Calculated properties

Ac5Nb2O12 in C2/m
functional: r2SCAN
electron effective mass: 6.80 m₀

Ca4BiTe2Br in Cccm
functional: PBEsol
remark: doubtful: the gap is so narrow that the bands may be inverted
electron effective mass: 0.25 m₀

In2Se3 in I4_1/amd
functional: r²SCAN+rVV10
electron effective mass: 0.12 m₀
experiment: In2Se3 (phase not stated): electron mass 0.24 m_e

ullmannite-type BiIrSe
functional: r2SCAN
electron effective mass: 0.36 m₀

FrLiCdPo2 in I-4m2
functional: r²SCAN+rVV10
electron effective mass: 0.11 m₀

RbKSe5 in Cm
functional: r²SCAN+rVV10
electron effective mass: 0.54 m₀

MgSe2 in Pa-3, on the lattice of MgTe2
functional: PBEsol+SOC
electron effective mass: 0.62 m₀

S in C2/c
functional: r²SCAN+D3(BJ)
electron effective mass: 0.46 m₀

CsTlAg2Br4 in I222
functional: r²SCAN+rVV10
electron effective mass: 1.30 m₀

MgCd3SeSTe2 in Pm
functional: r²SCAN+D4
electron effective mass: 0.14 m₀

Li2AgBiI6 in R3
functional: PBEsol
electron effective mass: 0.58 m₀

CeScO2Se in P4mm
functional: r2SCAN
electron effective mass: 3.30 m₀

Rb3RhH6 in Fm-3m
functional: PBEsol
electron effective mass: 0.53 m₀

NaS in Cmce
functional: HSE06
remark: doubtful: it relaxed to a cell whose proportions differ from the given one's by over 8%
electron effective mass: 0.64 m₀

Rb2PbGe2Se4 in C2/m
functional: PBEsol
electron effective mass: 0.28 m₀

RbYBe2Br8 in R-3
functional: r²SCAN+rVV10
electron effective mass: 3.00 m₀

pyrite-type GeN2 in Pa-3, -1% uniaxial strain along [111]
functional: r2SCAN
remark: doubtful
electron effective mass: 0.52 m₀

RbLi2BiCl6 in R-3
functional: r²SCAN+rVV10
electron effective mass: 1.30 m₀

InGa4AlAs3N3 in P1
functional: r2SCAN
remark: doubtful: the gap is so narrow that the bands may be inverted
electron effective mass: 0.15 m₀

CaOF in C2/m
functional: LAK
electron effective mass: 1.23 m₀

ScY6GaN8 in P3m1
functional: r2SCAN
remark: doubtful
electron effective mass: 0.53 m₀

CaAgBiTe3 in P2_1/m
functional: r²SCAN+rVV10
electron effective mass: 0.32 m₀

Cs2TiTe3 in Cmcm
functional: r²SCAN+rVV10
electron effective mass: 0.78 m₀

Tl2HfW3O12 in R-3m
functional: r2SCAN
electron effective mass: 1.50 m₀